Computed values

## AgSeF5 [Fmm2]
r²SCAN results
hole effective mass in the heaviest direction: 18.22 m_0
VB1–VB2 splitting at the VBM: 0.15 eV
minimum CB to CB+1 separation ΔE_min around the CBM: 1.65 eV
closest approach in energy of the top valence band to the next lower band around the VBM: 0.06 eV
average in-plane hole effective mass (r2SCAN): 1.66 m_0

## rock-salt CaO [Fm-3m], -1.6% uniaxial strain along [111]
GGA-PBEsol results
calculated VBM–CBM gap: 3.47 eV
observed: unstrained CaO (Fm-3m): band gap = 6.9 eV (direct, optical)

## ZnSiN2 [P3m1], at 3 GPa
GGA-PBEsol results
lowest zone-centre optic mode frequency (negative when imaginary): 160.7 cm^-1
average κL at 300 K: 68.95 W/(m·K)
lattice thermal conductivity perpendicular to the c axis at 300 K: 76.12 W/(m·K)
phonon thermal conductivity along the c-axis at 300 K: 54.62 W/(m·K)
orientation-averaged phonon thermal conductivity at 300 K for isotopically pure material: 80.71 W/(m·K)

## KCrCl3 [Cc]
r²SCAN+U+rVV10 results
D_calc: 2.66 g cm⁻³
E_compound − E_competing phases: 11 meV/atom

## LuCuSe2 [P3m1]
GGA-PBE results
D_calc: 7.25 g cm⁻³
E_compound − E_competing phases: 17 meV/atom
cohesive energy Ec: 4.39 eV/atom
observed: LuCuSe2 (trigonal, P-3): density = 7.35 g/cm³ (X-ray)

## Sc2FeH2 [I4/mmm]
GGA-PBE results
D_calc: 4.17 g cm⁻³
E_compound − E_competing phases: 152 meV/atom
cohesive energy Ec: 3.87 eV/atom
electronic density of states at the Fermi level N(EF): 0.66 per eV per atom

## NbSSe [R3m], sheet, 1 layer
PBE+D3(BJ) results
cleavage energy Ecl: 0.58 J/m^2

## Ba3SnS4 [R3m]
r²SCAN, for one domain at 0 K results
magnitude of the longitudinal piezoelectric coefficient d33 along c: 33.5 pC/N